First-principles data

MnW on top of a-HfO2 was studied in r²SCAN (remark: a learned potential made the glass; this method failed a lab check: effective work function on HfO₂), where its EWF equals 3.958 eV.
Within r2SCAN with HSE06 band edges, Al vacancy in GaAlO3 (Pna21) (site 4a at 0.19 0.16 0.41, in the growth that favours it most) is found to have a formation energy at the VBM for charge state +1 of 3.97 eV, a formation energy at the VBM for charge state -2 of 9.32 eV and a formation energy at the VBM for charge state -3 of 12.44 eV.
Within r²SCAN, Mg5Tl2 (Ibam, #72) is found to have an elastic shear modulus of 19.5 GPa, a Young's modulus E of 50.9 GPa, a transverse contraction ratio of 0.30, a mass density of 5.48 g/cm³, a bulk modulus −V(∂P/∂V) of 43.3 GPa and a universal anisotropy index A^U of 0.41. Experiment gives Mg5Tl2 (Ibam) a density of 5.43 g/cm³ (Mg5Ga2 type, powder, X-ray density).
Within WC, Mg3SnO (Pm-3m, #221) (in the Mg3GeO lattice) is found to have a min. optical phonon freq. at Γ (imag. as negative) of 185.2 cm-1.